Calculated properties

Crystal	Space group	Theory	Result
Li2PaWO6	P-1	DFT-r2SCAN	elastic modulus c45 -2.2 GPa; elastic modulus c46 12.0 GPa; elastic modulus c56 -20.8 GPa
CaLaPdPt	Amm2	DFT-r2SCAN	elastic modulus c44 23.0 GPa; elastic modulus c55 37.2 GPa; elastic modulus c66 29.2 GPa
Hg3Se2Cl2	I213	r2SCAN+rVV10 and r2SCAN	elastic modulus c11 30.8 GPa; elastic modulus c12 26.2 GPa; elastic modulus c44 10.7 GPa
La6Bi3Sb2Se	C2/m	r2SCAN+rVV10	elastic modulus c44 60.3 GPa; elastic modulus c55 27.0 GPa; elastic modulus c66 23.3 GPa; elastic modulus c15 17.2 GPa; elastic modulus c25 -9.1 GPa; elastic modulus c35 -7.7 GPa
Y4Al2P	C2/m	DFT-r2SCAN	elastic modulus c46 8.6 GPa
Y4Co2Ga5	P2/m	DFT-r2SCAN	elastic modulus c44 47.3 GPa; elastic modulus c55 32.3 GPa; elastic modulus c66 48.5 GPa; elastic modulus c15 -0.1 GPa; elastic modulus c25 -0.6 GPa; elastic modulus c35 3.3 GPa
HfTa2NbC4	P2/m	DFT-r2SCAN	elastic modulus c44 247 GPa; elastic modulus c55 246 GPa; elastic modulus c66 218 GPa; elastic modulus c15 -38.9 GPa; elastic modulus c25 40.1 GPa; elastic modulus c35 -1.0 GPa
Cu2Mn3O8	C2/m	r2SCAN+U	elastic modulus c46 -19.7 GPa
Cr6AlGe	Pm-3	DFT-r2SCAN	elastic modulus c11 231 GPa; elastic modulus c12 16.2 GPa; elastic modulus c44 96.7 GPa
GdIrGe2	Immm	DFT-r2SCAN	elastic modulus c44 71.2 GPa; elastic modulus c55 40.1 GPa; elastic modulus c66 63.5 GPa
AgAlSnSe4	I-4	r2SCAN+rVV10	elastic modulus c11 48.4 GPa; elastic modulus c12 21.4 GPa; elastic modulus c13 32.1 GPa; elastic modulus c33 49.4 GPa; elastic modulus c44 24.1 GPa; elastic modulus c66 18.9 GPa
In4GeSb2Te	I-42m	r2SCAN+rVV10	elastic modulus c11 63.8 GPa; elastic modulus c12 36.5 GPa; elastic modulus c13 35.8 GPa; elastic modulus c33 65.2 GPa; elastic modulus c44 28.3 GPa; elastic modulus c66 28.8 GPa
SrNiPtAl5	Imm2	DFT-r2SCAN	elastic modulus c11 158 GPa; elastic modulus c12 61.3 GPa; elastic modulus c13 36.2 GPa; elastic modulus c22 176 GPa; elastic modulus c23 58.3 GPa; elastic modulus c33 137 GPa
BaC2O4·2H2O	P21/c	r2SCAN+rVV10	elastic modulus c11 66.0 GPa; elastic modulus c12 30.4 GPa; elastic modulus c13 30.8 GPa; elastic modulus c22 98.2 GPa; elastic modulus c23 29.6 GPa; elastic modulus c33 57.6 GPa
La3Zn2Al4	C2/m	DFT-r2SCAN	elastic modulus c44 52.8 GPa; elastic modulus c55 24.6 GPa; elastic modulus c66 55.6 GPa; elastic modulus c15 -5.2 GPa; elastic modulus c25 3.9 GPa; elastic modulus c35 -18.4 GPa
BaCaAl4O8	Imm2	DFT-r2SCAN	elastic modulus c44 58.2 GPa; elastic modulus c55 55.3 GPa; elastic modulus c66 42.6 GPa
CsSnS3	P-1	r2SCAN+rVV10	elastic modulus c45 3.3 GPa; elastic modulus c46 -0.2 GPa; elastic modulus c56 0.9 GPa
CePdSn	Pnma	DFT-r2SCAN	elastic modulus c11 117 GPa; elastic modulus c12 47.0 GPa; elastic modulus c13 57.6 GPa; elastic modulus c22 139 GPa; elastic modulus c23 79.0 GPa; elastic modulus c33 124 GPa
LaY2PdPt2Sn3	Amm2	DFT-r2SCAN	elastic modulus c11 153 GPa; elastic modulus c12 80.3 GPa; elastic modulus c13 81.9 GPa; elastic modulus c22 171 GPa; elastic modulus c23 67.0 GPa; elastic modulus c33 173 GPa
Mg14MnCrO16	Pmmm	r2SCAN+U	elastic modulus c44 138 GPa; elastic modulus c55 135 GPa; elastic modulus c66 148 GPa
BaNiSi2	Pmmn	DFT-r2SCAN	elastic modulus c44 45.6 GPa; elastic modulus c55 5.3 GPa; elastic modulus c66 65.4 GPa
VRhP	Pnma	DFT-r2SCAN	elastic modulus c11 297 GPa; elastic modulus c12 138 GPa; elastic modulus c13 127 GPa; elastic modulus c22 330 GPa; elastic modulus c23 135 GPa; elastic modulus c33 396 GPa
Sr3Mo2N6	Imm2	DFT-r2SCAN	elastic modulus c44 57.4 GPa; elastic modulus c55 68.8 GPa; elastic modulus c66 25.1 GPa
BaV3(BO3)4	P1	r2SCAN+U	elastic modulus c11 357 GPa; elastic modulus c12 115 GPa; elastic modulus c13 107 GPa; elastic modulus c22 270 GPa; elastic modulus c23 101 GPa; elastic modulus c33 251 GPa
Sr2Ag12Zn5	R-3m	DFT-r2SCAN	elastic modulus c11 103 GPa; elastic modulus c12 69.2 GPa; elastic modulus c13 58.8 GPa; elastic modulus c33 129 GPa; elastic modulus c44 24.3 GPa; elastic modulus c14 -1.2 GPa
CsNO3	P31	DFT-r2SCAN	elastic modulus c15 1.2 GPa
La3BiAsO	P21/m	r2SCAN+rVV10	elastic modulus c11 85.3 GPa; elastic modulus c12 49.5 GPa; elastic modulus c13 24.9 GPa; elastic modulus c22 113 GPa; elastic modulus c23 21.5 GPa; elastic modulus c33 99.2 GPa
C6H18B10O2	P-1	r2SCAN+rVV10	elastic modulus c11 18.4 GPa; elastic modulus c12 8.2 GPa; elastic modulus c13 5.7 GPa; elastic modulus c22 23.2 GPa; elastic modulus c23 6.1 GPa; elastic modulus c33 21.6 GPa
C12H11N5O	P21	r2SCAN+rVV10	elastic modulus c44 4.4 GPa; elastic modulus c55 7.4 GPa; elastic modulus c66 5.4 GPa; elastic modulus c15 7.2 GPa; elastic modulus c25 2.5 GPa; elastic modulus c35 1.6 GPa
ReTe2Cl12	P-1	r2SCAN+rVV10	elastic modulus c44 9.4 GPa; elastic modulus c55 6.7 GPa; elastic modulus c66 4.7 GPa; elastic modulus c14 -3.3 GPa; elastic modulus c15 -0.7 GPa; elastic modulus c16 -0.6 GPa
FePd6Te	P4/mmm	DFT-r2SCAN	elastic modulus c11 200 GPa; elastic modulus c12 141 GPa; elastic modulus c13 142 GPa; elastic modulus c33 185 GPa; elastic modulus c44 48.4 GPa; elastic modulus c66 64.2 GPa
C20H22N4O6S2	P-1	r2SCAN+rVV10	elastic modulus c45 2.6 GPa; elastic modulus c46 0.4 GPa; elastic modulus c56 2.8 GPa